First-principles data

Crystal  Symmetry  Case  Method  Remark  Result
Au3InSn  #59  -  DFT-r2SCAN  -  bare plasma frequency ωpl 6.31 eV; √⟨v_F²⟩ 9.25 ×10⁵ m/s; bulk resistivity × electron mean free path 12.2 ×10⁻¹⁶ Ω m²; lowest Drude plasma frequency 5.95 eV; max. plasma freq. 6.64 eV; product of bulk resistivity and mean free path (ρ0λ) along the optimal axis 11.2 ×10⁻¹⁶ Ω m²
SnGeSi4  I-4m2  -  DFT (LDA)  -  cell volume per atom 22 Å3/atom
Y3Sc2Mg3  Immm  -  DFT-r2SCAN  -  total magnetic moment per atom 0.0 μB/atom
Gd3BiO3  C2/m  -  r²SCAN shifted to the HSE06 gap  -  calculated absorption onset relative to the band gap 0.14 eV; direct contribution to the absorption coefficient at 589 nm 11 per μm; ideal solar cell efficiency η (thickness L = 0.5 μm, direct absorption) 25.0 %
Zn5SeS4  I-4m2  -  DFT-r2SCAN  -  Eb (hydrogenic donor) 35.0 meV; effective donor Bohr radius aD 23.5 angstrom; ε_static (point-charge screening) 8.7
Cu2WO5  #12  at T = 300 K  DFT-r2SCAN  -  κL along a in a single 100 nm grain 1.5 W/mK; κL along b in a single 100 nm grain 1.0 W/mK; single-grain lattice thermal conductivity κl (c axis, 100 nm grain) 1.1 W/mK
Ca3Au2Bi  #164  -  DFT-r2SCAN  -  C11 80.8 GPa; C12 35.2 GPa; C13 32.8 GPa; C33 42.6 GPa; C44 23.4 GPa; C14 -2.0 GPa
LiSiNO  #59  constrained to the LiTiNO lattice  DFT-PBEsol  doubtful: two programs disagree under PBEsol  lowest optical phonon frequency at Γ (imaginary shown as negative) -71.35 1/cm
AgHSe  #39  +1% equibiaxial strain in (100)  r²SCAN+D3(BJ)  -  lowest optical phonon frequency at Γ (imaginary shown as negative) 48.15 1/cm
Gd6MoO12  #148  at T = 600 K  DFT-r2SCAN  -  phonon frequency below which 50% of the heat is carried for a grain size of 100 nm 56 1/cm; phonon frequency below which 90% of the heat is carried for a grain size of 100 nm 242 1/cm
ZnInAlS4  #82  -  r²SCAN+rVV10  -  bulk modulus 47 GPa
CaAl2O4  P21/m  -  harmonic phonons in HSE06 (as a correction to r²SCAN's)  -  HSE06 mean phonon frequency ⟨ω⟩ 444.2 1/cm; HSE06 zero-point energy 82.6 meV per atom; wavenumber of the softest cell-doubling phonon with the HSE06 hybrid functional (negative when imaginary) 74 1/cm; maximum phonon frequency (HSE06) 849 1/cm
Y2ScIn3Se6  #12  -  DFT-r2SCAN  doubtful  effective mass of electrons 0.82 m₀
Sr3ZnNiO6  #167  -  DFT-HSE06  -  calculated Eg^dir 3.19 eV; calculated band gap in the presence of spin-orbit coupling 3.15 eV
Sm4Si2O7S3  #141  at T = 300 K  DFT-r2SCAN  -  median mean free path (MFP) of heat-conducting phonons 7.2 nm; median speed of heat-carrying phonons 2.5 km s⁻¹; median phonon lifetime (heat-carrying modes) 3.3 ps
HfCr2CP  #63  -  r²SCAN + SOC  -  magnetic anisotropy constant K 0.099 MJ/m³; magnetic anisotropy energy (MAE) 0.019 meV per magnetic atom; spin magnetization μ₀M 0.13 T
Ti8BiSb2  #12  -  DFT-r2SCAN  -  volume scaling exponent of the magnetic moment 2.72; bulk modulus under hydrostatic loading 100 GPa
BaLa2ZnO5  I4/mcm  electrons  HSE06 + SOC  -  maximum PF/τ at 300 K 4.4 ×10¹⁰ W/(m K² s); maximum PF/τ at 600 K 11 ×10¹⁰ W/(m K² s); maximum PF/τ at 900 K 18 ×10¹⁰ W/(m K² s)
Mg5Ga3  #69  -  DFT-r2SCAN  -  ΔEf -0.1 eV/atom
neodymium phosphate (010)/calcium fluoride (111) junction  -  -  r²SCAN+rVV10  -  separation work 0.668 J/m2; shortest distance across the interface 2.28 angstrom; dipole potential step across the interface 0.661 eV
KErZnO3  #63  -  DFT-r2SCAN  -  cell volume per atom 16 Å3/atom
CdBiO2Cl  #11  -  DFT-PBEsol  -  lowest optical phonon frequency at Γ (imaginary shown as negative) 62.52 1/cm; direction-averaged optical dielectric constant 4.890; mean long-wavelength refractive index 2.211
Ti2Cu3  #129  sheared by +1.12% between the [100] and [001] axes  PBEsol+DMFT  -  maximum long-time d-shell magnetic moment in the paramagnetic phase 0.364 μ_B; largest instantaneous d-electron local moment 1.697 μ_B; quasiparticle mass enhancement 1.381
Tl3BS3  #11  V_Tl, at (0.17, 0.25, 0.02), Wyckoff 2e, for the growth condition that minimizes the defect's E_f  r²SCAN with HSE06 band edges  further charges may be stable  formation energy at the VBM for charge state 0 0.88 eV; formation energy at the VBM for charge state -1 1.04 eV